crystal  symmetry  system  functional  remark  result
Sc3In3TiS8  R-3m  -  r2SCAN  -  Im ε$_{inter}$ at ħω = 0.5 eV 0.54; Im ε$_{inter}$ at ħω = 0.75 eV 0.94; Im ε$_{inter}$ at ħω = 1 eV 2.6; Im ε$_{inter}$ at ħω = 1.25 eV 4.1; Im ε$_{inter}$ at ħω = 1.5 eV 6.4; Im ε$_{inter}$ at ħω = 2 eV 6.4
rhombohedral MgGeP  R$\bar{3}$m  -  r2SCAN  -  stiffness coefficient c$_{11}$ 109 GPa; stiffness coefficient c$_{12}$ 51.4 GPa; stiffness coefficient c$_{13}$ 18.4 GPa; stiffness coefficient c$_{33}$ 149 GPa; stiffness coefficient c$_{44}$ 31.0 GPa; stiffness coefficient c$_{14}$ -6.7 GPa
amorphous hafnium silicon oxynitride (Hf$_{0.59}$Si$_{0.41}$O$_{1.15}$N$_{0.567}$)  -  -  r2SCAN+rVV10  a learned potential made the glass  minimum thermal conductivity κ$_{min}$ at room temperature from the Cahill model 0.95 W/(m·K); Cahill-Pohl minimum thermal conductivity at high temperature 1.1 W/(m·K); compressional wave velocity 5.01 km/s; transverse sound velocity 2.71 km/s
Bi3O4F  C2  -  r2SCAN  -  bismuth 6s occupation number per atom 1.7; bismuth 6s band centre (filled states only, valence band top at zero) -8.21 eV; bismuth 6p occupation number per atom 1.4; bismuth 6p band centre (filled states only, valence band top at zero) -3.53 eV; oxygen 2p occupation number per atom 5.0; oxygen 2p band centre (filled states only, valence band top at zero) -2.53 eV
monoclinic Be$_2$Sn$_2$SbP$_3$  C2  -  HSE06 with spin-orbit coupling where it matters, at 300 K  -  m*$_{DOS}$,e (HSE06) 0.74 m₀
triclinic C$_{14}$H$_{18}$CoN$_{12}$O$_8$  P$\bar{1}$  -  r2SCAN+rVV10  -  principal component of the electric field gradient at the cobalt site -14.4 ×10²¹ V/m²; EFG asymmetry parameter η at the Co site 0.22; Co quadrupolar coupling magnitude 146 MHz; highest zero-field quadrupole resonance frequency of the Co nuclei 31.2 MHz
anatase (TiO$_2$)  -  O-site N  HSE06  the host may rearrange around N_O(+7); N_O(+7) may not be converged  total magnetization for charge state q = +7 0 μB
W2CrTeO12  P1  neutral O interstitial, 32-atom cell  DD-r2SCANH  -  computed largest energy gap near the Fermi level 2.017 eV; computed HOMO-LUMO energy gap ΔE$_{HL}$ 2.017 eV; total spin magnetic moment of the cell 2 μB; largest single-site spin moment (m$_{max}$) 0.904 μB